Computed values

an index that was given by hand gives Hf4ZrN6 [C2/m] (gap: HSE06) (remark: with an index that was given by hand) a reticle-induced offset in best focus between two pitches of 12.9 nm, an absorber thickness for OD = 3 at λ = 193 nm of 142 nm, a contrast for dense lines and spaces on the mask of 99.9 %, a film refractive index at 193 nm of 2.66 and an Im(ñ) of the film at 193 nm of 0.72.
an index that was given by hand predicts that PrAlGe [I41md] (gap: HSE06) (remark: with an index that was given by hand) has a reticle-induced offset in best focus between two pitches of 14.9 nm, an absorber thickness for OD = 3 at λ = 193 nm of 68 nm, a contrast for dense lines and spaces on the mask of 93.8 %, a film refractive index at 193 nm of 0.90 and an Im(ñ) of the film at 193 nm of 1.67.